First-principles data

With r2SCAN+U, we obtain for Ba2YWO6 [P42/m] a bulk modulus B of 144 GPa.